Simulation summary

With DFT-HSE06, we obtain for F₁₂K₃Mn₂Rb [P4̄m2, #115] a sizes of the largest moments within atomic spheres (Mn) of 2.53 μB.

Calculations on Cu₂GaS₃ [Imm2, #44] with DFT-r2SCAN yield a states at the Fermi level of 0.51 per eV per atom.